Calculated properties

Q: What does r²SCAN+rVV10 give for monoclinic Fe₂NbSb [P2₁/c]?
A: The ρ is 8.58 g cm⁻³, the E_hull (compound itself excluded from the hull) is 340 meV/atom, the atomization energy per atom is 4.72 eV atom⁻¹ and the N(EF) is 0.49 per eV per atom.

Q: What does r²SCAN give for triclinic BaCoGaN₂ [P1]?
A: The ρ is 5.51 g cm⁻³, the E_hull (compound itself excluded from the hull) is 91 meV/atom, the atomization energy per atom is 4.34 eV atom⁻¹ and the N(EF) is 0.05 per eV per atom.

Task: estimate the r²SCAN result for amorphous iron-cobalt-phosphorus (68 at.% Fe, 9 at.% Co and 23 at.% P) (remark: a learned potential made the glass).
Answer: mass density 7.17 g cm⁻³

Q: What does r²SCAN+rVV10 give for tetragonal Sc₂GeSe [I4₁/amd]?
A: The ρ is 4.87 g cm⁻³, the E_hull (compound itself excluded from the hull) is -2 meV/atom, the atomization energy per atom is 5.24 eV atom⁻¹ and the N(EF) is 0.14 per eV per atom.

Q: What does r²SCAN give for Fe7Ni5 [P4/mmm]?
A: The ρ is 8.37 g cm⁻³, the E_hull (compound itself excluded from the hull) is 25 meV/atom, the atomization energy per atom is 4.73 eV atom⁻¹ and the N(EF) is 0.70 per eV per atom.

Q: What does r²SCAN+rVV10 give for tetragonal MgAu₂S₂ [I4₁/amd]?
A: The ρ is 7.85 g cm⁻³, the E_hull (compound itself excluded from the hull) is 261 meV/atom and the atomization energy per atom is 3.57 eV atom⁻¹.

Task: estimate the r²SCAN result for ZrTiO4 [P2/c].
Answer: ρ 5.30 g cm⁻³, E_hull (compound itself excluded from the hull) 5 meV/atom and atomization energy per atom 7.15 eV atom⁻¹
Experimentally, ZrTiO4 (orthorhombic, Pbcn) has a density of 5.15 g/cm³ (theoretical density from unit cell).

Q: What does r²SCAN give for orthorhombic LuNiGe₃ [Cmmm]?
A: The ρ is 8.66 g cm⁻³.